Simulation summary

compound & space group & system & functional & remark & result \\
\hline
tetragonal FePt₄Cu₃ & No. 123 & - & r2SCAN & - & Fermi-level density of states 0.31 per eV per atom \\
orthorhombic MgZn₅Ga₂ & No. 71 & - & r2SCAN & - & size of the Ga NMR quadrupolar coupling CQ 15.4 MHz; highest zero-field quadrupole resonance frequency of the Ga nuclei 8.39 MHz \\
monoclinic NaPuI₄ & No. 12 & - & r2SCAN+rVV10 shifted to the HSE06 gap & - & long-wavelength refractive index 1.93; high-frequency relative permittivity 3.72; refractive index at a wavelength of 589 nm 1.98; optical anisotropy Δn in the long-wavelength limit 0.068; Δn at 589 nm 0.079; Vd 22 \\
rhombohedral Ti₃Cr₄C₇ & No. 166 & (101̄1) slab, ISPIN = 1 & PBEsol & - & surface energy per unit area 2.93 J/m² \\
alpha-quartz SiO₂ & No. 154 & defect pair of C incorporated on the Si sublattice and C incorporated on the Si sublattice & HSE06 & - & net spin magnetic moment ms at defect charge +1 1 μB \\
trigonal Sb₃AlN₃P & No. 156 & keeping the In₃AlN₃P lattice & r2SCAN & - & density of electronic states g(E) within roughly 0.2 eV on either side of the Fermi level 0.313 states/eV per atom \\
trigonal HgCdSe₂ & No. 156 & CB electrons & r2SCAN with spin–orbit coupling & The undoped crystal's own electrons and holes change the coefficient by 10 μV/K or more up to 10¹⁸ per cm³ at 600 K and up to 10¹⁹ at 900 K, and the second set's often at heavier doping and lower temperature too. Those values hang on the gap, and on giving electrons and holes the same relaxation time. r2SCAN usually makes a gap too narrow. HSE06 gives these bands a gap of 0.47 eV & highest power factor normalised by the relaxation time at 300 K 0.50 ×10¹⁰ W/(m K² s); highest power factor normalised by the relaxation time at 600 K 1.8 ×10¹⁰ W/(m K² s); highest power factor normalised by the relaxation time at 900 K 3.8 ×10¹⁰ W/(m K² s) \\
monoclinic CuRhF₅ & No. 15 & - & r2SCAN+U+rVV10 & - & Cu atomic magnetic moment μ(Cu) 0.79 μB \\
cubic YAl₃S₆ & No. 205 & - & r2SCAN+rVV10 & - & heat of formation -1.50 eV/atom \\
LaGeAl & P-6m2 & - & HSE06 & - & density of electronic states g(E) within roughly 0.2 eV on either side of the Fermi level 0.143 states/eV per atom \\
cubic Pd₇Ni & No. 225 & FM spin arrangement & r2SCAN & doubtful & volume per atom 14.6 Å3/atom \\
tetragonal TaVSn & No. 107 & - & r2SCAN & - & lightness (L*) 78; colour parameter a* -1; color parameter b* 2; CIELAB chroma 2 \\